Calculated properties

Calculations on Sn2ZrTiO6 (P4mm) with LDA yield a cell volume V of 129.4 Å³, a number of formula units Z of 1 and a volume per atom of 12.94 Å³.
Calculations on CdZnSe2 (R3m) with LDA yield a unit cell volume (hexagonal axes) of 297.2 Å³, a number of formula units Z of 3 and a volume per atom of 24.77 Å³.
Calculations on Ta2Sn (I4/mmm) with HSE06 yield a unit-cell volume (Z = 2) of 113.4 Å³.
With r2SCANh, we obtain for Bi12In19RhO48 (R-3) a unit cell volume (hexagonal axes) of 3492 Å³ and a number of formula units Z of 3.
With PBEsol, we obtain for TaGa3 (Fmmm) (remark: doubtful: it relaxed to a cell whose proportions differ from the given one's by over 8%) a cell volume V (Z = 4) of 246.3 Å³.
With HSEsol, we obtain for LiSrCuGeSe4 (I-4) a unit-cell volume (Z = 2) of 370.9 Å³.
With PET-MAD-S 1.6 (machine-learned potential), we obtain for K2TeI4 (I4/mmm) a conventional cell volume (Z = 2) of 623.4 Å³.
With PBEsol, we obtain for YTiCu6 (Pmm2) a unit cell volume (Z = 1) of 112.4 Å³.